Calculated properties

Calculations on orthorhombic Pb3ZrTi2O9 (#25) with r²SCAN yield an energy above hull of 23 meV/atom, a cohesive energy of 5.86 eV/atom, a density of 7.75 g/cm³ and a formation energy with spin-orbit coupling of -2.524 eV/atom.
Calculations on Cs2LiPuI6 (C2/m) with r²SCAN+rVV10 yield an energy above hull of 0.0 meV/atom, a cohesive energy of 3.15 eV/atom, a density of 4.98 g/cm³ and a formation energy with spin-orbit coupling of -1.569 eV/atom.
With r²SCAN+rVV10, we obtain for Cs3BiBr6 (P42/m) an energy above hull of 0.0 meV/atom, a cohesive energy of 3.01 eV/atom, a density of 4.70 g/cm³ and a formation energy with spin-orbit coupling of -1.593 eV/atom.
Calculations on BiCrPaO6 (P-31c) with r²SCAN yield an energy above hull of 151 meV/atom, a cohesive energy of 5.72 eV/atom, a density of 7.86 g/cm³ and a formation energy with spin-orbit coupling of -2.428 eV/atom.
Calculations on monoclinic Hg3NpSe2Cl6 (#12) with r²SCAN+U yield an energy above hull of 45 meV/atom and a density of 5.65 g/cm³.
With r²SCAN+rVV10, we obtain for rhombohedral TlPuBr6 (#148) an energy above hull of 86 meV/atom, a cohesive energy of 3.05 eV/atom, a density of 5.86 g/cm³ and a formation energy with spin-orbit coupling of -1.188 eV/atom.
Calculations on marcasite-type osmium ditelluride with r²SCAN yield an energy above hull of 0.0 meV/atom, a cohesive energy of 4.37 eV/atom, a density of 10.61 g/cm³ and a formation energy with spin-orbit coupling of -0.127 eV/atom.
With r²SCAN, we obtain for orthorhombic LaCuSnSe2S (#63) an energy above hull of 120 meV/atom, a cohesive energy of 4.31 eV/atom, a density of 5.73 g/cm³ and a formation energy with spin-orbit coupling of -1.122 eV/atom.
With r²SCAN, we obtain for LiCuTe (P4/nmm) an energy above hull of 39 meV/atom, a cohesive energy of 3.18 eV/atom, a density of 5.73 g/cm³ and a formation energy with spin-orbit coupling of -0.589 eV/atom.
Calculations on C14H16O4S (P-1) with r²SCAN+rVV10 yield an energy above hull of 180 meV/atom, a cohesive energy of 4.82 eV/atom and a density of 1.51 g/cm³.
Calculations on triclinic CaTi11O20 (#2) with r²SCAN+U yield an energy above hull of 19 meV/atom and a density of 4.13 g/cm³.
With r²SCAN+rVV10, we obtain for Rb2ZnBr4 (P21/c) an energy above hull of 0.0 meV/atom, a cohesive energy of 2.95 eV/atom and a density of 3.89 g/cm³.
With r²SCAN+rVV10, we obtain for monoclinic CsAlSe2 (#15) an energy above hull of 0.0 meV/atom, a cohesive energy of 3.87 eV/atom and a density of 3.97 g/cm³.
With r²SCAN+rVV10, we obtain for rhombohedral NaInCl3 (#146) an energy above hull of 32 meV/atom, a cohesive energy of 3.16 eV/atom and a density of 3.04 g/cm³.
Calculations on Sr2MnHfS5 (Cmc21) with r²SCAN yield an energy above hull of 24 meV/atom, a cohesive energy of 5.04 eV/atom, a density of 4.52 g/cm³ and a formation energy with spin-orbit coupling of -1.937 eV/atom.
With r²SCAN, we obtain for trigonal BaGaIO6 (#149) an energy above hull of 0.0 meV/atom, a cohesive energy of 4.18 eV/atom, a density of 5.32 g/cm³ and a formation energy with spin-orbit coupling of -1.592 eV/atom.
With r²SCAN+rVV10, we obtain for cubic Rb2PaUS6 (#225) an energy above hull of 1 meV/atom, a cohesive energy of 5.02 eV/atom, a density of 4.88 g/cm³ and a formation energy with spin-orbit coupling of -1.731 eV/atom.
Calculations on monoclinic indium manganite (#11) with r²SCAN+U yield an energy above hull of 66 meV/atom and a density of 6.12 g/cm³.
Calculations on CaZnGeO4 (Cmcm) with r²SCAN yield an energy above hull of 36 meV/atom, a cohesive energy of 4.93 eV/atom and a density of 4.49 g/cm³.
With r²SCAN+rVV10, we obtain for trigonal RbKNbBr6 (#163) an energy above hull of 79 meV/atom, a cohesive energy of 3.37 eV/atom and a density of 3.45 g/cm³.
With r²SCAN+rVV10, we obtain for triclinic C12H14MoO3Si (#2) an energy above hull of 300 meV/atom, a cohesive energy of 4.92 eV/atom and a density of 1.69 g/cm³.
Calculations on orthorhombic TiI2Cl (#63) with r²SCAN+U+rVV10 yield an energy above hull of 21 meV/atom, a density of 4.20 g/cm³ and a formation energy with spin-orbit coupling of -1.225 eV/atom.
With r²SCAN, we obtain for monoclinic Dy5Tc2O12 (#12) (remark: 4f levels left out) an energy above hull of 0.0 meV/atom, a density of 8.07 g/cm³ and a net moment without 4f moments of 0.00 μB per formula unit.
Calculations on monoclinic Ca2CuIrO6 (#12) with r²SCAN yield an energy above hull of 53 meV/atom, a cohesive energy of 5.02 eV/atom, a density of 6.05 g/cm³ and a formation energy with spin-orbit coupling of -1.810 eV/atom.